Q: What does r2SCAN give for Mn6GaGe (space group P-6m2)?
A: The absorptive part of the interband relative permittivity at 3 eV is 15 and the absorptive part of the interband relative permittivity at 5 eV is 9.6.

Q: What does r2SCAN give for ScZr4N5 (space group I4/m)?
A: The absorptive part of the interband relative permittivity at 0.5 eV is 81, the absorptive part of the interband relative permittivity at 0.75 eV is 25, the absorptive part of the interband relative permittivity at 1 eV is 8.0, the absorptive part of the interband relative permittivity at 1.25 eV is 3.6, the absorptive part of the interband relative permittivity at 1.5 eV is 1.9 and the absorptive part of the interband relative permittivity at 2 eV is 0.76.

Q: What does r²SCAN+rVV10 give for Y4CuTeSe2 (space group P2/m)?
A: The absorptive part of the interband relative permittivity at 3 eV is 5.6 and the absorptive part of the interband relative permittivity at 5 eV is 7.3.

Q: What does r2SCAN give for Pd2MgSc3 (space group P4/mmm, no. 123)?
A: The absorptive part of the interband relative permittivity at 0.5 eV is 52, the absorptive part of the interband relative permittivity at 0.75 eV is 31, the absorptive part of the interband relative permittivity at 1 eV is 20, the absorptive part of the interband relative permittivity at 1.25 eV is 16, the absorptive part of the interband relative permittivity at 1.5 eV is 13 and the absorptive part of the interband relative permittivity at 2 eV is 9.9.

Task: estimate the r2SCAN result for AgMg6La (space group R-3m, no. 166).
Answer: absorptive part of the interband relative permittivity at 3 eV 9.4 and absorptive part of the interband relative permittivity at 5 eV 1.8

Task: estimate the r2SCAN result for Ga2Y5B8 (space group P4/mbm, no. 127).
Answer: absorptive part of the interband relative permittivity at 0.5 eV 54, absorptive part of the interband relative permittivity at 0.75 eV 35, absorptive part of the interband relative permittivity at 1 eV 25, absorptive part of the interband relative permittivity at 1.25 eV 21, absorptive part of the interband relative permittivity at 1.5 eV 17 and absorptive part of the interband relative permittivity at 2 eV 17

Q: What does r²SCAN+rVV10 give for Rb2HgBr (space group Cmcm)?
A: The absorptive part of the interband relative permittivity at 0.5 eV is 1.3, the absorptive part of the interband relative permittivity at 0.75 eV is 3.8, the absorptive part of the interband relative permittivity at 1 eV is 2.6, the absorptive part of the interband relative permittivity at 1.25 eV is 1.6, the absorptive part of the interband relative permittivity at 1.5 eV is 1.1 and the absorptive part of the interband relative permittivity at 2 eV is 2.7.

Q: What does r2SCAN give for Al3CoHf3Si2 (space group P-62m, no. 189)?
A: The absorptive part of the interband relative permittivity at 0.5 eV is 52, the absorptive part of the interband relative permittivity at 0.75 eV is 29, the absorptive part of the interband relative permittivity at 1 eV is 27, the absorptive part of the interband relative permittivity at 1.25 eV is 25, the absorptive part of the interband relative permittivity at 1.5 eV is 24 and the absorptive part of the interband relative permittivity at 2 eV is 25.